Computed values

* CaMg<sub>2</sub>AsP (#156), temperature: 300, mass of: As, mass: 31.0: Boltzmann equation in r²SCAN, with As's mass set to 31 mean lattice thermal conductivity at 300 K by the Boltzmann equation in r2SCAN, with one element's mass changed 7.12 W/(m K), lattice thermal conductivity in its best direction at 300 K by the Boltzmann equation in r2SCAN, with one element's mass changed 7.35 W/(m K), lattice thermal conductivity in its worst direction at 300 K by the Boltzmann equation in r2SCAN, with one element's mass changed 6.65 W/(m K), ratio of the best direction's lattice thermal conductivity to the worst's at 300 K by the Boltzmann equation in r2SCAN, with one element's mass changed 1.11, mean lattice thermal conductivity with one isotope of each element at 300 K by the Boltzmann equation in r2SCAN, with one element's mass changed 7.28 W/(m K), mean width of the phonons, as a share of their frequency, at 300 K by the Boltzmann equation in r2SCAN, with one element's mass changed 1.21 %
* Ga2GeTe (I-42d), temperature: 300, grain: 20, mass of: Te, mass: 72.6: Boltzmann equation in r²SCAN, with Te's mass set to 72.6 mean lattice thermal conductivity at 300 K by the Boltzmann equation in r2SCAN, with one element's mass changed 10.63 W/(m K), lattice thermal conductivity in its best direction at 300 K by the Boltzmann equation in r2SCAN, with one element's mass changed 10.94 W/(m K), lattice thermal conductivity in its worst direction at 300 K by the Boltzmann equation in r2SCAN, with one element's mass changed 10.03 W/(m K), ratio of the best direction's lattice thermal conductivity to the worst's at 300 K by the Boltzmann equation in r2SCAN, with one element's mass changed 1.09, mean lattice thermal conductivity with one isotope of each element at 300 K by the Boltzmann equation in r2SCAN, with one element's mass changed 10.90 W/(m K), mean width of the phonons, as a share of their frequency, at 300 K by the Boltzmann equation in r2SCAN, with one element's mass changed 0.89 %
* ScSbO<sub>4</sub> (#65), temperature: 300, mass of: Sb, mass: 180.9: Boltzmann equation in r²SCAN, with Sb's mass set to 180.9 mean lattice thermal conductivity at 300 K by the Boltzmann equation in r2SCAN, with one element's mass changed 33.20 W/(m K), lattice thermal conductivity in its best direction at 300 K by the Boltzmann equation in r2SCAN, with one element's mass changed 52.20 W/(m K), lattice thermal conductivity in its worst direction at 300 K by the Boltzmann equation in r2SCAN, with one element's mass changed 18.78 W/(m K), ratio of the best direction's lattice thermal conductivity to the worst's at 300 K by the Boltzmann equation in r2SCAN, with one element's mass changed 2.78, mean lattice thermal conductivity with one isotope of each element at 300 K by the Boltzmann equation in r2SCAN, with one element's mass changed 33.45 W/(m K), mean width of the phonons, as a share of their frequency, at 300 K by the Boltzmann equation in r2SCAN, with one element's mass changed 0.98 %